DFT results

- ZrTiPd in P4/nmm, +1.6% biaxial strain in the (001) plane, other dimensions held: rev-vdW-DF2 theoretical band gap 0.0 eV
- CuCl(110)/Ta3N5(001) interface: r2SCAN+rVV10 work of separation W_sep 1.29 J/m^2, smallest cross-interface atomic separation 1.93 angstrom, interface dipole (ID) 1.43 eV